DFT results

Calculations on La4BiSbAs2 (P2/m) with r2SCAN+rVV10 yield a formation energy relative to the convex hull of 20 meV atom⁻¹, an energy of cohesion of 5.15 eV per atom, a DOS at E_F of 0.06 per eV per atom, a bare Sommerfeld coefficient of 1.20 mJ/(mol K²), a mass density of 6.65 g/cm^3 and a formation energy E_f calculated with spin–orbit coupling (SOC) of -1.606 eV per atom.
With r2SCAN+rVV10, we obtain for Ce3Au2Sb3 (cerium gold antimonide) (P63/mmc) a formation energy relative to the convex hull of 6 meV atom⁻¹, an energy of cohesion of 4.72 eV per atom, a DOS at E_F of 0.29 per eV per atom, a bare Sommerfeld coefficient of 5.44 mJ/(mol K²) and a mass density of 8.78 g/cm^3.
Calculations on SrMg2Sn2 intermetallic (I4/mmm) with r2SCAN yield a formation energy relative to the convex hull of 0.0 meV atom⁻¹, an energy of cohesion of 2.85 eV per atom, a DOS at E_F of 0.25 per eV per atom, a bare Sommerfeld coefficient of 2.95 mJ/(mol K²), a mass density of 4.41 g/cm^3 and a formation energy E_f calculated with spin–orbit coupling (SOC) of -0.508 eV per atom.
Calculations on Ni5GeP (P4/mmm) with r2SCAN yield a formation energy relative to the convex hull of 0.0 meV atom⁻¹, an energy of cohesion of 4.76 eV per atom, a DOS at E_F of 0.59 per eV per atom, a bare Sommerfeld coefficient of 9.73 mJ/(mol K²) and a mass density of 8.36 g/cm^3.
Calculations on Ba6In2N (barium indium nitride) (Fm-3m) with r2SCAN yield a formation energy relative to the convex hull of 1 meV atom⁻¹, an energy of cohesion of 2.92 eV per atom, a DOS at E_F of 0.65 per eV per atom, a bare Sommerfeld coefficient of 13.86 mJ/(mol K²) and a mass density of 4.89 g/cm^3.
With r2SCAN, we obtain for Ba2Cu3Si5 (Ibam) a formation energy relative to the convex hull of 81 meV atom⁻¹, an energy of cohesion of 4.17 eV per atom, a DOS at E_F of 0.20 per eV per atom, a bare Sommerfeld coefficient of 4.8 mJ/(mol K²) and a mass density of 5.29 g/cm^3.
With r2SCAN, we obtain for Y4MgPd intermetallic (F-43m) a formation energy relative to the convex hull of 0.0 meV atom⁻¹, an energy of cohesion of 4.08 eV per atom, a DOS at E_F of 1.03 per eV per atom, a bare Sommerfeld coefficient of 14.52 mJ/(mol K²) and a mass density of 4.82 g/cm^3.
With r2SCAN, we obtain for ScPt2Al4 (Pnma) a formation energy relative to the convex hull of 40 meV atom⁻¹, an energy of cohesion of 5.24 eV per atom, a DOS at E_F of 0.44 per eV per atom, a bare Sommerfeld coefficient of 7.28 mJ/(mol K²), a mass density of 7.74 g/cm^3 and a formation energy E_f calculated with spin–orbit coupling (SOC) of -0.988 eV per atom.
Calculations on Ca4Au5Si3 (calcium gold silicide) (Cm) with r2SCAN yield a formation energy relative to the convex hull of 0.0 meV atom⁻¹, an energy of cohesion of 4.05 eV per atom, a DOS at E_F of 0.37 per eV per atom, a bare Sommerfeld coefficient of 10.6 mJ/(mol K²), a mass density of 8.25 g/cm^3 and a formation energy E_f calculated with spin–orbit coupling (SOC) of -0.778 eV per atom.
With r2SCAN, we obtain for Sc2RuSn2 intermetallic (C2/m) a formation energy relative to the convex hull of 96 meV atom⁻¹, an energy of cohesion of 4.75 eV per atom, a DOS at E_F of 0.45 per eV per atom, a bare Sommerfeld coefficient of 5.30 mJ/(mol K²), a mass density of 6.63 g/cm^3 and a formation energy E_f calculated with spin–orbit coupling (SOC) of -0.577 eV per atom.
With r2SCAN, we obtain for BaPd2PtGa4 intermetallic (R-3m) a formation energy relative to the convex hull of 108 meV atom⁻¹, an energy of cohesion of 4.03 eV per atom, a DOS at E_F of 0.32 per eV per atom, a bare Sommerfeld coefficient of 6.00 mJ/(mol K²), a mass density of 8.69 g/cm^3 and a formation energy E_f calculated with spin–orbit coupling (SOC) of -0.612 eV per atom.
With r2SCAN, we obtain for NbCoB3 (niobium cobalt boride) (Cmcm) a formation energy relative to the convex hull of 9 meV atom⁻¹, an energy of cohesion of 6.51 eV per atom, a DOS at E_F of 0.26 per eV per atom, a bare Sommerfeld coefficient of 3.10 mJ/(mol K²) and a mass density of 7.07 g/cm^3.
Calculations on Y3PdAl3Ge2 (P-62m) with r2SCAN yield a formation energy relative to the convex hull of 0.0 meV atom⁻¹, an energy of cohesion of 4.78 eV per atom, a DOS at E_F of 0.37 per eV per atom, a bare Sommerfeld coefficient of 7.83 mJ/(mol K²) and a mass density of 5.57 g/cm^3.
Calculations on Y2Sc intermetallic (I4/mmm) with r2SCAN yield a formation energy relative to the convex hull of 74 meV atom⁻¹, an energy of cohesion of 4.02 eV per atom, a DOS at E_F of 1.06 per eV per atom, a bare Sommerfeld coefficient of 7.47 mJ/(mol K²) and a mass density of 4.01 g/cm^3.
With r2SCAN, we obtain for Mn5Fe5Si6 (Amm2) a formation energy relative to the convex hull of 93 meV atom⁻¹, an energy of cohesion of 4.47 eV per atom, a DOS at E_F of 0.49 per eV per atom, a bare Sommerfeld coefficient of 18.4 mJ/(mol K²) and a mass density of 6.24 g/cm^3.
Calculations on Sc4AgZn2Ga intermetallic (R-3m) with r2SCAN yield a formation energy relative to the convex hull of 17 meV atom⁻¹, an energy of cohesion of 3.54 eV per atom, a DOS at E_F of 0.67 per eV per atom, a bare Sommerfeld coefficient of 12.56 mJ/(mol K²) and a mass density of 5.36 g/cm^3.
Calculations on SrPd2AsP (I4/mmm) with r2SCAN yield a formation energy relative to the convex hull of 22 meV atom⁻¹, an energy of cohesion of 4.11 eV per atom, a DOS at E_F of 0.36 per eV per atom, a bare Sommerfeld coefficient of 4.30 mJ/(mol K²) and a mass density of 7.03 g/cm^3.
Calculations on U2MnCo3Si4 (P-4m2) with r2SCAN yield a formation energy relative to the convex hull of 77 meV atom⁻¹, an energy of cohesion of 5.21 eV per atom, a DOS at E_F of 0.60 per eV per atom, a bare Sommerfeld coefficient of 14.2 mJ/(mol K²), a mass density of 9.18 g/cm^3 and a formation energy E_f calculated with spin–orbit coupling (SOC) of -0.529 eV per atom.
With r2SCAN, we obtain for WNi2Rh2 (C2/m) a formation energy relative to the convex hull of 93 meV atom⁻¹, an energy of cohesion of 5.72 eV per atom, a DOS at E_F of 1.15 per eV per atom, a bare Sommerfeld coefficient of 13.55 mJ/(mol K²), a mass density of 13.1 g/cm^3 and a formation energy E_f calculated with spin–orbit coupling (SOC) of -0.085 eV per atom.
Calculations on HfTi2Ni4As4 (hafnium titanium nickel arsenide) (Pm) with r2SCAN yield a formation energy relative to the convex hull of 0.0 meV atom⁻¹, an energy of cohesion of 4.94 eV per atom, a DOS at E_F of 0.21 per eV per atom, a bare Sommerfeld coefficient of 5.4 mJ/(mol K²), a mass density of 8.19 g/cm^3 and a formation energy E_f calculated with spin–orbit coupling (SOC) of -0.775 eV per atom.
Calculations on Hf2CrNi9 (P4/mmm) with r2SCAN yield a formation energy relative to the convex hull of 47 meV atom⁻¹, an energy of cohesion of 5.13 eV per atom, a DOS at E_F of 0.63 per eV per atom, a bare Sommerfeld coefficient of 17.8 mJ/(mol K²), a mass density of 10.74 g/cm^3 and a formation energy E_f calculated with spin–orbit coupling (SOC) of -0.292 eV per atom.
With r2SCAN+rVV10, we obtain for Ba3Ce2UP6 (C2/m) a formation energy relative to the convex hull of 10 meV atom⁻¹, an energy of cohesion of 4.96 eV per atom, a DOS at E_F of 0.90 per eV per atom, a bare Sommerfeld coefficient of 25.3 mJ/(mol K²), a mass density of 5.40 g/cm^3 and a formation energy E_f calculated with spin–orbit coupling (SOC) of -1.416 eV per atom.
With r2SCAN, we obtain for UCoSbH2 (P63/mmc) a formation energy relative to the convex hull of 5 meV atom⁻¹, an energy of cohesion of 3.88 eV per atom, a DOS at E_F of 0.41 per eV per atom, a bare Sommerfeld coefficient of 4.85 mJ/(mol K²), a mass density of 10.41 g/cm^3 and a formation energy E_f calculated with spin–orbit coupling (SOC) of -0.388 eV per atom.
Calculations on La3PdSn2 intermetallic (Pnma) with r2SCAN yield a formation energy relative to the convex hull of 0.0 meV atom⁻¹, an energy of cohesion of 4.68 eV per atom, a DOS at E_F of 0.38 per eV per atom, a bare Sommerfeld coefficient of 5.40 mJ/(mol K²), a mass density of 6.82 g/cm^3 and a formation energy E_f calculated with spin–orbit coupling (SOC) of -0.942 eV per atom.
With r2SCAN, we obtain for Hf3Al2N (hafnium aluminum nitride) (P4132) a formation energy relative to the convex hull of 59 meV atom⁻¹, an energy of cohesion of 6.09 eV per atom, a DOS at E_F of 0.57 per eV per atom, a bare Sommerfeld coefficient of 8.10 mJ/(mol K²), a mass density of 10.35 g/cm^3 and a formation energy E_f calculated with spin–orbit coupling (SOC) of -0.910 eV per atom.
With r2SCAN, we obtain for Y2Pt4AuGe3 (yttrium platinum gold germanide) (P-4m2) a formation energy relative to the convex hull of 68 meV atom⁻¹, an energy of cohesion of 5.46 eV per atom, a DOS at E_F of 0.56 per eV per atom, a bare Sommerfeld coefficient of 13.3 mJ/(mol K²), a mass density of 12.25 g/cm^3 and a formation energy E_f calculated with spin–orbit coupling (SOC) of -0.837 eV per atom.
Calculations on Li2CeAmMo4O16 (P-4) with r2SCAN+U yield a formation energy relative to the convex hull of 8 meV atom⁻¹, a DOS at E_F of 0.29 per eV per atom, a bare Sommerfeld coefficient of 16.3 mJ/(mol K²) and a mass density of 5.52 g/cm^3.
With r2SCAN, we obtain for Ti6FeCo (I4/mmm) a formation energy relative to the convex hull of 48 meV atom⁻¹, an energy of cohesion of 4.80 eV per atom, a DOS at E_F of 1.02 per eV per atom, a bare Sommerfeld coefficient of 19.28 mJ/(mol K²) and a mass density of 5.49 g/cm^3.
As measured, WB2 (hexagonal) has a density of 12.75 g/cm³. Calculations on hP12-tungsten diboride (WB2) (P63/mmc) with r2SCAN yield a formation energy relative to the convex hull of 34 meV atom⁻¹, an energy of cohesion of 7.12 eV per atom, a DOS at E_F of 0.25 per eV per atom, a bare Sommerfeld coefficient of 1.74 mJ/(mol K²), a mass density of 12.45 g/cm^3 and a formation energy E_f calculated with spin–orbit coupling (SOC) of -0.310 eV per atom.
With r2SCAN, we obtain for La3Zn2Ga9 intermetallic (Immm) a formation energy relative to the convex hull of 61 meV atom⁻¹, an energy of cohesion of 3.43 eV per atom, a DOS at E_F of 0.31 per eV per atom, a bare Sommerfeld coefficient of 10.1 mJ/(mol K²) and a mass density of 6.90 g/cm^3.
With r2SCAN, we obtain for CaZn2 intermetallic (P6/mmm) a formation energy relative to the convex hull of 28 meV atom⁻¹, an energy of cohesion of 1.96 eV per atom, a DOS at E_F of 0.62 per eV per atom, a bare Sommerfeld coefficient of 4.41 mJ/(mol K²) and a mass density of 4.40 g/cm^3.
Calculations on ZnMnInS4 (zinc manganese indium sulfide) (Imma) with r2SCAN yield a formation energy relative to the convex hull of 51 meV atom⁻¹, an energy of cohesion of 3.54 eV per atom, a DOS at E_F of 0.16 per eV per atom, a bare Sommerfeld coefficient of 2.66 mJ/(mol K²) and a mass density of 4.31 g/cm^3.